Simulation summary

With r2SCAN with spin–orbit coupling, we obtain for intermetallic ScCoRu (space group Imma, no. 74) a m_orb(Co) for M ∥ a of 0.066 μB and a μ_orb of Co (spins ∥ b) of 0.072 μB. Calculations on intermetallic FeCoRh4Ga2 (space group P4/mmm, no. 123) with r2SCAN with spin–orbit coupling yield a Co orbital moment for magnetization along the c axis of 0.099 μB and a m_orb(Co) for M ∥ a of 0.099 μB. With r2SCAN with spin–orbit coupling, we obtain for CaCrMnC2 (space group I-4m2) a m_orb(Cr) for M ∥ a of -0.013 μB. Calculations on Na4VSe4 (sodium vanadium selenide) (space group P42/nmc, no. 137) with r2SCAN with spin–orbit coupling yield a V orbital moment for magnetization along the c axis of -0.016 μB and a m_orb(V) for M ∥ a of -0.016 μB. With r2SCAN with spin–orbit coupling, we obtain for VFeRuGe (vanadium iron ruthenium germanide) (space group F-43m, no. 216) a m_orb(Ru) for M ∥ a of 0.002 μB. With r2SCAN with spin–orbit coupling, we obtain for Cl4I2Rb2Tc (space group I4/mmm, no. 139) a Tc orbital moment for magnetization along the c axis of -0.042 μB, a Cl orbital moment for magnetization along the c axis of 0.004 μB and a m_orb(Cl) for M ∥ a of 0.002 μB. With r2SCAN with spin–orbit coupling, we obtain for intermetallic Mn2CoAu (space group P4/mmm, no. 123) a m_orb(Co) for M ∥ a of 0.049 μB. Calculations on TiMnFeGe (titanium manganese iron germanide) (space group F-43m, no. 216) with r2SCAN with spin–orbit coupling yield a m_orb(Ti) for M ∥ a of -0.015 μB, a m_orb(Mn) for M ∥ a of 0.014 μB and a m_orb(Fe) for M ∥ a of 0.048 μB. Calculations on MgCrRu2 (space group P4/mmm) with r2SCAN with spin–orbit coupling yield a Cr orbital moment for magnetization along the c axis of 0.008 μB. Calculations on intermetallic CrCo2Ni6 (space group Fmmm, no. 69) with r2SCAN with spin–orbit coupling yield a Cr orbital moment for magnetization along the c axis of -0.004 μB, a Co orbital moment for magnetization along the c axis of 0.077 μB and a μ_orb of Co (spins ∥ b) of 0.069 μB. With r2SCAN with spin–orbit coupling, we obtain for LiCrV2O7 (space group C2) a μ_orb of Cr (spins ∥ b) of -0.028 μB. Calculations on In2MnO8Te (space group Cmmm, no. 65) with r2SCAN with spin–orbit coupling yield an orbital contribution to the Mn magnetic moment with spins oriented along [1 −0.07 0] of -0.022 μB. With r2SCAN with spin–orbit coupling, we obtain for intermetallic TiVIr2 (space group Cmcm, no. 63) a m_orb(V) for M ∥ a of 0.009 μB and a m_orb(Ir) for M ∥ a of 0.001 μB. With r2SCAN with spin–orbit coupling, we obtain for V2Pd9Bi (space group P4/mmm) a m_orb(V) for M ∥ a of 0.023 μB. With r2SCAN with spin–orbit coupling, we obtain for intermetallic Y2FeCo (space group R3m, no. 160) a m_orb(Co) for M ∥ a of 0.033 μB. With r2SCAN with spin–orbit coupling, we obtain for Ag2CoCr2S6 (silver cobalt chromium sulfide) (space group C2/m, no. 12) a μ_orb of Co (spins ∥ b) of 0.000 μB. With r2SCAN with spin–orbit coupling, we obtain for intermetallic V2CrNi (space group P4/mmm, no. 123) a V orbital moment for magnetization along the c axis of -0.009 μB, a Ni orbital moment for magnetization along the c axis of 0.022 μB, a m_orb(V) for M ∥ a of -0.009 μB and a m_orb(Ni) for M ∥ a of 0.023 μB. Calculations on intermetallic Sc2FeGa3 (space group P63/mmc, no. 194) with r2SCAN with spin–orbit coupling yield a m_orb(Fe) for M ∥ [120] of 0.054 μB and a m_orb(Sc) for M ∥ a of -0.001 μB. With r2SCAN with spin–orbit coupling, we obtain for Ca2CrNbO6 (calcium chromium niobium oxide) (space group Fm-3m, no. 225) a Cr orbital moment for magnetization along the c axis of -0.026 μB, a Nb orbital moment for magnetization along the c axis of -0.002 μB, a m_orb(Cr) for M ∥ a of -0.026 μB and a m_orb(Nb) for M ∥ a of 0.000 μB. Calculations on CoNiZn2 (space group I4/mmm) with r2SCAN with spin–orbit coupling yield a Co orbital moment for magnetization along the c axis of 0.057 μB, a Ni orbital moment for magnetization along the c axis of 0.003 μB, a m_orb(Co) for M ∥ a of 0.070 μB and a m_orb(Ni) for M ∥ a of 0.007 μB.